Calculated properties

BaMnGa$_2$Ge (P4/mmm), (100) biaxial strain, ε = +2.4%
functional: r2SCAN meta-GGA
cell parameter along the c axis: 4.748 angstrom
density: 6.180 g/cm^3
average distance from each atom to its closest neighbor: 2.572 angstrom
d$_{min}$(Ba–first shell): 3.346 angstrom
maximum first-shell bond length around barium: 3.394 angstrom
ε$_⊥$ (normal to the (100) plane): -0.440 %